First-principles data

[r²SCAN] tetragonal Na₂MgPd₂(001) [I4/mmm, No. 139]: surface formation energy = 0.21 J/m^2
[PBEsol] Rb3NbSeTe3 [R3m], +1.2% biaxial strain in the (0001) plane: frequency of the lowest Γ-point optical mode (negative values denote imaginary frequencies) = 34.19 1/cm
[r²SCAN] tetragonal Ag₂Au₃ [P4/m, No. 83]: wavelength at the reflectance minimum = 450 nm, minimum reflectance of the dip = 37 %
[r2SCAN+rVV10] Na2SiO2(OH)2·4H2O [P-1]: energy above hull (E_hull) = 3 meV atom⁻¹, E_coh = 4.05 eV atom⁻¹, volumetric mass density = 1.82 g/cm^3; vs lab value: density = 1.8 g/cm³
[HSE06] orthorhombic FrMgFeF₆ [Imma, No. 74]: theoretical minimum direct band gap = 5.17 eV, theoretical E_g (with SOC) = 5.16 eV
[r2SCAN+rVV10] rhombohedral La₈Ir₃AsTe₄ [R3̄m, No. 166]: La 5d contribution to N(E_F) in states per eV per La atom = 0.76, La 4f contribution to N(E_F) in states per eV per La atom = 0.071, Ir 5d contribution to N(E_F) in states per eV per Ir atom = 0.090, As 4s contribution to N(E_F) in states per eV per As atom = 0.003, As 4p contribution to N(E_F) in states per eV per As atom = 0.17, Te 5s contribution to N(E_F) in states per eV per Te atom = 0.010
[r2SCAN+U] trigonal CoIrAsO₆ [P3̄1c, No. 163]: F_vib(50 K) = 73 meV atom⁻¹, F_vib(100 K) = 72 meV atom⁻¹, F_vib(200 K) = 64 meV atom⁻¹, F_vib(298 K) = 50 meV atom⁻¹, F_vib(600 K) = -28 meV atom⁻¹, F_vib(1000 K) = -186 meV atom⁻¹
[r²SCAN] orthorhombic LuPd₂Ge [Pnma, No. 62]: interband ε_2 at 0.5 eV = 45, interband ε_2 at 0.75 eV = 34, interband ε_2 at 1 eV = 27, interband ε_2 at 1.25 eV = 26, interband ε_2 at 1.5 eV = 26, interband ε_2 at 2 eV = 22
[HSE06] orthorhombic Cd₂HgZnSe₃S [Pmm2, No. 25], +1.2% (001) biaxial strain: frequency of the lowest Γ-point optical mode (negative values denote imaginary frequencies) = 30.86 1/cm
[r²SCAN] orthorhombic ScSbO₄ [Cmmm, No. 65], temperature: 300: r2SCAN-BTE phonon thermal conductivity at room temperature, maximised over all directions = 52.42 W/(m·K), isotopically pure average lattice thermal conductivity at room temperature (r2SCAN, BTE) = 34.58 W/(m·K), 4-phonon to total scattering rate ratio for heat-carrying modes (phonon BTE, r2SCAN, 300 K) = 3.7 %, cutoff MFP giving half of the total lattice thermal conductivity at room temperature by the BTE with the r2SCAN meta-GGA = 66.0 nm, κ_L along a at room temperature (BTE, r2SCAN) = 20.11 W/(m·K), b-axis κ_l at room temperature obtained by solving the BTE with the r²SCAN functional = 30.62 W/(m·K)
[r2SCAN+rVV10] rhombohedral BaBi₂S₄ [R3̄m, No. 166], at the lattice parameters of SrBi₂S₄ (remark: without LO-TO splitting): maximum zone-center phonon frequency (no LO-TO splitting) = 279 1/cm
[GAM] RuNiAl2 [P4/mmm]: elastic tensor component C13 = 108.2 GPa, elastic tensor component C33 = 306.5 GPa, elastic tensor component C44 = 130.3 GPa, Poisson's ratio (Voigt–Reuss–Hill average) = 0.228, longitudinal sound velocity v_l (polycrystalline) = 6.852 km/s, transverse acoustic velocity v_T in polycrystalline form = 4.067 km/s